| crystal | symmetry | case | functional | remark | result |
|---|---|---|---|---|---|
| rhodium trifluoride (RhF₃) | R3̄c, #167 | Rh interstitial (Rhᵢ), growth conditions most conducive to defect formation | r²SCAN with HSE06 band edges | - | charge-state +1 formation energy (E_F at the VB maximum) 2.47 eV; charge-state 0 formation energy (E_F at the VB maximum) 4.22 eV; charge-state -1 formation energy (E_F at the VB maximum) 7.41 eV |
| magnesium cyanamide (MgCN₂) | P6₃/mmc, #194 | substitutional Sc impurity at the Mg site (Sc(Mg)), growth conditions most conducive to defect formation | r²SCAN with HSE06 band edges | further charges may be stable | charge-state +1 formation energy (E_F at the VB maximum) -1.02 eV; charge-state 0 formation energy (E_F at the VB maximum) 2.79 eV; charge-state -1 formation energy (E_F at the VB maximum) 6.53 eV |
| stannite copper zinc germanium sulfide | I4̄2m, #121 | Cu-site vacancy (V(Cu)), growth conditions most conducive to defect formation | r²SCAN with HSE06 band edges | - | charge-state 0 formation energy (E_F at the VB maximum) 0.89 eV; charge-state -1 formation energy (E_F at the VB maximum) 0.97 eV |
| CsYCdSe3 | Cmcm | N on Se's site, site 4c at 0 0.94 0.25, in the growth that favours it most | r²SCAN+rVV10 with HSE06 band edges | further charges may be stable | charge-state +3 formation energy (E_F at the VB maximum) 3.25 eV; charge-state +2 formation energy (E_F at the VB maximum) 3.00 eV; charge-state +1 formation energy (E_F at the VB maximum) 3.39 eV; charge-state 0 formation energy (E_F at the VB maximum) 2.87 eV; charge-state -1 formation energy (E_F at the VB maximum) 3.44 eV |
| C13H20N2O | P-1 | Cl on O's site, in equilibrium with the phases into which the crystal would decompose | r²SCAN+rVV10 with HSE06 band edges | - | charge-state +1 formation energy (E_F at the VB maximum) 1.62 eV; charge-state 0 formation energy (E_F at the VB maximum) 3.27 eV; charge-state -1 formation energy (E_F at the VB maximum) 6.55 eV |
| ScVTe2O8 | P21/c | Sb on Te's site, site 4e at 0.21 0.66 0.07, in the growth that favours it most | r²SCAN+rVV10 with HSE06 band edges | - | charge-state +1 formation energy (E_F at the VB maximum) -0.12 eV; charge-state -1 formation energy (E_F at the VB maximum) 2.89 eV |
| BaMg₂P₂ (barium magnesium phosphide) | P3̄m1, #164 | H at an interstitial site (Hᵢ), growth conditions most conducive to defect formation | r²SCAN+rVV10 with HSE06 band edges | - | charge-state +1 formation energy (E_F at the VB maximum) 0.34 eV; charge-state -1 formation energy (E_F at the VB maximum) 2.40 eV |
| Ga₄SiO₈ | C2/m, #12 | substitutional Al impurity at the Si site (Al(Si)), growth conditions most conducive to defect formation | r²SCAN with HSE06 band edges | further charges may be stable | charge-state +1 formation energy (E_F at the VB maximum) 0.82 eV; charge-state 0 formation energy (E_F at the VB maximum) 0.62 eV; charge-state -1 formation energy (E_F at the VB maximum) 1.86 eV |
| ordered PbZr₀.₈Ti₀.₂O₃ | Cm, #8 | antisite Pb on the Zr sublattice (Pb(Zr)), under growth conditions most conducive to the defect, on the 2a site at (0.45, 0, 0.11) | r²SCAN with HSE06 band edges | further charges may be stable | charge-state -1 formation energy (E_F at the VB maximum) 3.51 eV; charge-state -2 formation energy (E_F at the VB maximum) 5.34 eV |
| Mg4CdS5 | I-4m2 | Cd on Mg's site, site 4e at 0 0 0.2, in the growth that favours it most | r²SCAN with HSE06 band edges | - | charge-state +2 formation energy (E_F at the VB maximum) 0.44 eV; charge-state +1 formation energy (E_F at the VB maximum) -0.05 eV; charge-state 0 formation energy (E_F at the VB maximum) -0.02 eV |
| Ba₂CaPd₃O₆ (barium calcium palladium oxide) | Fmmm, #69 | antisite Pd on the Ca sublattice (Pd(Ca)), growth conditions most conducive to defect formation | r²SCAN with HSE06 band edges | - | charge-state +1 formation energy (E_F at the VB maximum) 0.79 eV; charge-state 0 formation energy (E_F at the VB maximum) 1.47 eV; charge-state -1 formation energy (E_F at the VB maximum) 3.04 eV; charge-state -2 formation energy (E_F at the VB maximum) 5.41 eV |
| lithium orthoniobate (Li₃NbO₄) | P2/c, #13 | substitutional Mg impurity at the Li site (Mg(Li)), site 2e, (x, y, z) = (0, 0.63, 0.25), μ limit with the lowest defect E_form | r²SCAN with HSE06 band edges | - | charge-state +1 formation energy (E_F at the VB maximum) -3.81 eV; charge-state 0 formation energy (E_F at the VB maximum) 0.57 eV |
| zinc-blende GaAs | F-43m | Hf on Ga's site, in the growth that favours it most | r²SCAN with HSE06 band edges | - | charge-state +1 formation energy (E_F at the VB maximum) 1.32 eV; charge-state 0 formation energy (E_F at the VB maximum) 2.57 eV; charge-state -1 formation energy (E_F at the VB maximum) 4.42 eV |
| chalcopyrite BeGeAs₂ | - | substitutional C impurity at the As site (C(As)), growth conditions most conducive to defect formation | r²SCAN with HSE06 band edges | - | charge-state 0 formation energy (E_F at the VB maximum) 2.51 eV; charge-state -1 formation energy (E_F at the VB maximum) 2.55 eV |
| SrCaSe2 | P4/nmm | Mn on Ca's site, in the growth that favours it most | r²SCAN+rVV10 with HSE06 band edges | - | charge-state -1 formation energy (E_F at the VB maximum) 4.06 eV |
| BaSnS₃ (barium tin sulfide) | Pnma, #62 | antisite Sn on the S sublattice (Sn(S)), 4c site (0.47, 0.25, 0.1), most favorable growth conditions for this defect | r²SCAN+rVV10 with HSE06 band edges | - | charge-state +4 formation energy (E_F at the VB maximum) -1.22 eV; charge-state +3 formation energy (E_F at the VB maximum) -0.49 eV; charge-state +2 formation energy (E_F at the VB maximum) 0.08 eV; charge-state 0 formation energy (E_F at the VB maximum) 2.22 eV; charge-state -1 formation energy (E_F at the VB maximum) 3.71 eV; charge-state -2 formation energy (E_F at the VB maximum) 5.33 eV |
| dibarium trisilicate (Ba₂Si₃O₈) | P2₁, #4 | substitutional N impurity at the O site (N(O)), under growth conditions most conducive to the defect, on the 2a site at (0.5, 0.36, 0.71) | r²SCAN with HSE06 band edges | - | charge-state +1 formation energy (E_F at the VB maximum) 2.56 eV; charge-state 0 formation energy (E_F at the VB maximum) 2.62 eV; charge-state -1 formation energy (E_F at the VB maximum) 4.79 eV |
| Cd₂BeO₃ (cadmium beryllium oxide) | Cmc2₁, #36 | Be interstitial (Beᵢ), growth conditions most conducive to defect formation | r²SCAN with HSE06 band edges | further charges may be stable | charge-state +2 formation energy (E_F at the VB maximum) -1.62 eV; charge-state 0 formation energy (E_F at the VB maximum) 2.53 eV |
| Cu2TiTe3 | C2/m | Co on Cu's site, site 4i at 0.05 0 0.15, in the growth that favours it most | r²SCAN with HSE06 band edges | - | charge-state 0 formation energy (E_F at the VB maximum) 0.13 eV; charge-state -1 formation energy (E_F at the VB maximum) 0.69 eV |
| Ba2YAlSe5 | P-1 | Al on Y's site, in the growth that favours it most | r²SCAN+rVV10 with HSE06 band edges | - | charge-state +2 formation energy (E_F at the VB maximum) 0.67 eV; charge-state +1 formation energy (E_F at the VB maximum) 0.21 eV; charge-state 0 formation energy (E_F at the VB maximum) 0.52 eV; charge-state -1 formation energy (E_F at the VB maximum) 3.44 eV; charge-state -2 formation energy (E_F at the VB maximum) 6.55 eV |
| InGeSe | R3̄m, #166 | substitutional O impurity at the Se site (O(Se)), growth conditions most conducive to defect formation | r²SCAN+rVV10 with HSE06 band edges | - | charge-state 0 formation energy (E_F at the VB maximum) 0.79 eV |
| ZnRhF₅ (zinc rhodium fluoride) | C2/c, #15 | substitutional Li impurity at the Zn site (Li(Zn)), growth conditions most conducive to defect formation | r²SCAN with HSE06 band edges | further charges may be stable | charge-state 0 formation energy (E_F at the VB maximum) -0.06 eV; charge-state -1 formation energy (E_F at the VB maximum) 1.33 eV |
| cubic antiperovskite Sr₃BiN | - | substitutional La impurity at the Sr site (La(Sr)), growth conditions most conducive to defect formation | r²SCAN+rVV10 with HSE06 band edges | - | charge-state +1 formation energy (E_F at the VB maximum) -0.82 eV; charge-state 0 formation energy (E_F at the VB maximum) 0.10 eV |
| indium gallium zinc oxide (ZnInGaO₄) | R3m, #160 | substitutional Sn impurity at the Zn site (Sn(Zn)), growth conditions most conducive to defect formation | r²SCAN with HSE06 band edges | further charges may be stable | charge-state +2 formation energy (E_F at the VB maximum) -4.69 eV; charge-state +1 formation energy (E_F at the VB maximum) -1.79 eV |
| BaCa(CO3)2 | P321 | N on O's site, site 6g at 0.19 0.51 0.64, in the growth that favours it most | r²SCAN with HSE06 band edges | further charges may be stable | charge-state 0 formation energy (E_F at the VB maximum) 2.69 eV; charge-state -1 formation energy (E_F at the VB maximum) 5.36 eV |
| LiMg₂InSe₄ (lithium magnesium indium selenide) | Pmn2₁, #31 | Se-site vacancy (V(Se)), 4b (0.25 0.33 0.12), allowed μ_i giving the lowest defect E_form | r²SCAN+rVV10 with HSE06 band edges | further charges may be stable | charge-state +2 formation energy (E_F at the VB maximum) -0.91 eV; charge-state +1 formation energy (E_F at the VB maximum) 0.46 eV; charge-state 0 formation energy (E_F at the VB maximum) 1.74 eV |
| clinopyroxene magnesium metagermanate | - | substitutional N impurity at the O site (N(O)), at (0.14, 0.43, 0.6), Wyckoff 8f, defect E_form minimized over allowed chemical potentials | r²SCAN with HSE06 band edges | - | charge-state +3 formation energy (E_F at the VB maximum) 2.01 eV; charge-state +2 formation energy (E_F at the VB maximum) 1.70 eV; charge-state +1 formation energy (E_F at the VB maximum) 1.65 eV; charge-state 0 formation energy (E_F at the VB maximum) 2.57 eV; charge-state -1 formation energy (E_F at the VB maximum) 4.80 eV |
| cubic spinel germanium nitride | - | Ge interstitial (Geᵢ), chemical potentials set by the host's decomposition products | r²SCAN with HSE06 band edges | further charges may be stable | charge-state +2 formation energy (E_F at the VB maximum) 3.64 eV; charge-state +1 formation energy (E_F at the VB maximum) 6.77 eV; charge-state 0 formation energy (E_F at the VB maximum) 8.99 eV |
| bismuth telluroiodide (BiTeI) | P2₁/m, #11 | substitutional Mn impurity at the Bi site (Mn(Bi)), chemical potentials set by the host's decomposition products | r²SCAN+rVV10 with HSE06 band edges | - | charge-state -1 formation energy (E_F at the VB maximum) 1.42 eV |
| magnesium telluromolybdate (MgMoTeO₆) | P2₁2₁2, #18 | substitutional Cr impurity at the Mg site (Cr(Mg)), growth conditions most conducive to defect formation | r²SCAN+rVV10 with HSE06 band edges | further charges may be stable | charge-state +3 formation energy (E_F at the VB maximum) -3.40 eV; charge-state +2 formation energy (E_F at the VB maximum) -2.70 eV; charge-state +1 formation energy (E_F at the VB maximum) -2.04 eV; charge-state 0 formation energy (E_F at the VB maximum) 1.54 eV |
| neodymium iodate (Nd(IO₃)₃) | P2₁/c, #14 | substitutional Zr impurity at the Nd site (Zr(Nd)), chemical potentials set by the host's decomposition products | r²SCAN with HSE06 band edges | - | charge-state +1 formation energy (E_F at the VB maximum) -0.41 eV; charge-state 0 formation energy (E_F at the VB maximum) 3.14 eV; charge-state -1 formation energy (E_F at the VB maximum) 5.96 eV |
| Ba₂GeP₂ | P2₁/c, #14 | substitutional O impurity at the P site (O(P)), site 4e, (x, y, z) = (0.24, 0.6, 0.66), μ limit with the lowest defect E_form | r²SCAN+rVV10 with HSE06 band edges | - | charge-state +1 formation energy (E_F at the VB maximum) 1.08 eV; charge-state -1 formation energy (E_F at the VB maximum) 2.08 eV; charge-state -2 formation energy (E_F at the VB maximum) 3.27 eV; charge-state -3 formation energy (E_F at the VB maximum) 4.53 eV |